Simulation summary

## rock-salt MgS (Fm-3m)
DFT (PBEsol) results
cell volume: 139.0 Å³
number of atoms in the cell: 8

## potassium aluminum germanide (KAlGe) (P-6m2, #187)
DFT (PBEsol) results
cell volume: 85.27 Å³
number of formula units Z: 1

## baddeleyite-type NbNO (P21/c, #14)
DFT (PBEsol) results
cell volume: 126.7 Å³
number of formula units Z: 4

## As4S3Te3 (Cm, #8)
rev-vdW-DF2 results
cell volume: 492.0 Å³
number of formula units Z: 2

## iron nickel oxide (FeNiO2) (P3m1, #156)
DFT (PBE) results
cell volume: 115.7 Å³
number of formula units Z: 3

## intermetallic Mg2YAg3 (P4/mmm, #123)
r2SCAN meta-GGA results
cell volume (Z = 1): 119.6 Å³

## MnFeCo2Ir2Ga2 (P-4m2, #115)
r2SCAN meta-GGA results
cell volume (Z = 1): 102.6 Å³

## wurtzite CuCl (P63mc)
PBEsol+D3(BJ) results
cell volume (4 atoms): 72.89 Å³